[r2SCAN] monoclinic Ir4NaS8 (No. 8): density of electronic states at εF = 0.30 per eV per atom
[r2SCAN] hexagonal Ag3Cu2Y3 (No. 189): density of electronic states at εF = 0.59 per eV per atom
[r2SCAN] tetragonal FeNb4Ta5 (No. 123): density of electronic states at εF = 1.15 per eV per atom
[r2SCAN] orthorhombic Mo2ZrB4 (No. 71): density of electronic states at εF = 0.35 per eV per atom
[r2SCAN] orthorhombic NiV12Ge3 (No. 47): density of electronic states at εF = 1.14 per eV per atom
[r2SCAN] tetragonal IrRh3La2Ge4 (No. 115): density of electronic states at εF = 0.58 per eV per atom
[r2SCAN] cubic SnPdIrZr (No. 216): density of electronic states at εF = 0.63 per eV per atom
[r2SCAN] hexagonal RhNi3CaC (No. 191): density of electronic states at εF = 0.59 per eV per atom
[r2SCAN] cubic AlAu2Hf3 (No. 227): density of electronic states at εF = 0.59 per eV per atom
[r2SCAN] monoclinic Al5Cu2 (No. 15): density of electronic states at εF = 0.24 per eV per atom
[r2SCAN] orthorhombic Pd6Ti5Hf (No. 65): density of electronic states at εF = 0.81 per eV per atom
[r2SCAN] monoclinic Ga3RhZr2 (No. 8): density of electronic states at εF = 0.59 per eV per atom
[r2SCAN] orthorhombic Sn3Pt2PdY2La (No. 38): density of electronic states at εF = 0.31 per eV per atom
[r2SCAN] orthorhombic PtPdMo (No. 47): density of electronic states at εF = 0.61 per eV per atom
[r2SCAN] monoclinic PtPd8Fe2 (No. 12): density of electronic states at εF = 0.61 per eV per atom
[r2SCAN] tetragonal strontium iron arsenide (SrFe2As2) (No. 139): density of electronic states at εF = 0.083 per eV per atom
[r2SCAN] tetragonal Ga4Zn3Ba2Ge (No. 115): density of electronic states at εF = 0.34 per eV per atom
[r2SCAN] FeNi2Al3 (P4/mmm): density of electronic states at εF = 0.38 per eV per atom
[r2SCAN] orthorhombic Ga5InRh6 (No. 65): density of electronic states at εF = 0.37 per eV per atom
[r2SCAN] Sc6MgTe2 (P-62m): density of electronic states at εF = 0.82 per eV per atom
[r2SCAN] monoclinic Ga3Ti4Y2C3 (No. 15): density of electronic states at εF = 0.35 per eV per atom
[r2SCAN+rVV10] monoclinic NbZr2S6 (No. 12): density of electronic states at εF = 0.33 per eV per atom
[r2SCAN+rVV10] monoclinic ReAg2Cl7 (No. 15): density of electronic states at εF = 0.30 per eV per atom
[r2SCAN] orthorhombic Au2Cu2Pt (No. 65): density of electronic states at εF = 0.32 per eV per atom
[r2SCAN] KRh2O4 (Pm): density of electronic states at εF = 0.45 per eV per atom
[r2SCAN] monoclinic InAu2Ag6 (No. 15): density of electronic states at εF = 0.25 per eV per atom
[r2SCAN] YbZn13 (Fm-3c): density of electronic states at εF = 0.17 per eV per atom
[r2SCAN] rhombohedral Y8PSe4S3 (No. 166): density of electronic states at εF = 0.37 per eV per atom
[r2SCAN] Ti5TaIn2 (I4/mmm): density of electronic states at εF = 0.70 per eV per atom
[r2SCAN] tetragonal Sn5AgCa2 (No. 121): density of electronic states at εF = 0.45 per eV per atom
[r2SCAN+rVV10] triclinic OsAg2RbBr8 (No. 2): density of electronic states at εF = 0.33 per eV per atom
[r2SCAN] tetragonal In5CoSm (No. 123): density of electronic states at εF = 0.31 per eV per atom